Compound  Symmetry  Method  Result
Si2 Y1 Zr1  No. 38  r²SCAN  stiffness matrix element C11 219 GPa; stiffness matrix element C12 91.3 GPa; stiffness matrix element C13 43.1 GPa; stiffness matrix element C22 193 GPa; stiffness matrix element C23 60.5 GPa; stiffness matrix element C33 246 GPa
Au4 Cu1 Pd2  No. 12  r²SCAN  stiffness matrix element C11 213 GPa; stiffness matrix element C12 155 GPa; stiffness matrix element C13 126 GPa; stiffness matrix element C22 193 GPa; stiffness matrix element C23 146 GPa; stiffness matrix element C33 216 GPa
Ti2V2Mo3  C2/m  r²SCAN  stiffness matrix element C44 41.0 GPa; stiffness matrix element C55 59.3 GPa; stiffness matrix element C66 63.1 GPa; stiffness matrix element C15 -23.8 GPa; stiffness matrix element C25 -0.1 GPa; stiffness matrix element C35 24.7 GPa
Si1 Sn2 Sr8  No. 12  r²SCAN  stiffness matrix element C44 21.2 GPa; stiffness matrix element C55 9.2 GPa; stiffness matrix element C66 21.0 GPa; stiffness matrix element C15 -4.3 GPa; stiffness matrix element C25 0.9 GPa; stiffness matrix element C35 -2.2 GPa